Calculated properties

We ran r2SCAN with HSE06 band edges on Ga vacancy in InGa3N4 (P-43m) (remark: further charges may be stable) and found that its (+1/+3) charge transition level above the VBM is 0.66 eV, its (+1/+3) charge transition level below the CBM is 1.49 eV, its (-1/0) charge transition level above the VBM is 1.40 eV, its (-1/0) charge transition level below the CBM is 0.74 eV, its (-2/-1) charge transition level above the VBM is 1.85 eV and its (-2/-1) charge transition level below the CBM is 0.30 eV.